Computed values

[r2SCAN+rVV10] tetragonal EuOI (P4/nmm, No. 129): calculated whole band gap of the insulating spin = 3.92 eV
[r2SCAN meta-GGA] Cm6HfO12 (R-3): calculated whole band gap of the insulating spin = 4.30 eV
[r2SCAN meta-GGA] trigonal Tl3Cu2CdF9 (P-3m1, No. 164): calculated whole band gap of the insulating spin = 3.96 eV